Simulation summary

| formula | symmetry | method | AMSET-predicted Seebeck coefficient α at 600 K for 10¹⁹ cm⁻³ electron doping [μV/K] | inverse electron lifetime due to polar phonons in the impurity-free crystal at 600 K [per ps] | ratio of POP to total scattering rate for electrons in the pristine crystal at T = 600 K [%] | electrical conductivity at an electron concentration of 10¹⁹ cm⁻³ and 600 K (AMSET) [S/cm] |
|---|---|---|---|---|---|---|
| SbAsTe3 | Pnma, #62 | AMSET without the carriers' screening of phonons (r2SCAN's bands fitted to HSE06's, with spin-orbit coupling) | -260 | 54.9 | 91 | 230 |